AlBC in P-6m2; r2SCAN (remark: metallic, and in good metals electrons carry most of the heat); Pugh ratio (K/G): 1.04; longitudinal wave velocity: 12.1 km s⁻¹; shear sound velocity: 7.82 km s⁻¹; v_m: 8.58 km s⁻¹; T_D: 1203 K; minimal lattice thermal conductivity (k_min): 3.4 W/m-K
Sr2RuO5 in Pnma; r2SCAN; Pugh ratio (K/G): 1.97; longitudinal wave velocity: 5.47 km s⁻¹; shear sound velocity: 3.01 km s⁻¹; v_m: 3.35 km s⁻¹; T_D: 422 K; minimal lattice thermal conductivity (k_min): 1.1 W/m-K